Calculated properties

Q: What does r2SCAN give for Ba3Zr2O7 (I4/mmm) (at 300 K)?
A: The third-order force as a percentage of the second-order force for classical thermal displacements is 14, the percent 4-phonon contribution to τ⁻¹ of heat-carrying phonons is 19 and the coherence contribution to lattice thermal conductivity in percent is 14.